DFT results

monoclinic ordered Hf$_{0.5}$Ti$_{0.5}$SeTe in Pm, under biaxial strain of +0.5% in the (100) plane by PBEsol+DMFT → Sommerfeld coefficient 2.073 mJ/(mol K²)
IrCo5Ni in I4mm, (100) surface, 3.8 Å film by PBEsol+DMFT → Sommerfeld coefficient 192.15 mJ/(mol K²)